According to DFT-r2SCAN, Nb9VO25 [I-4] has an orientationally averaged clamped-ion permittivity of 5.30.